SnBi4Se7 in P-3m1 was studied in vdW-DF-cx, where its lowest zone-center optical phonon frequency (negative if imaginary) equals 25.98 1/cm.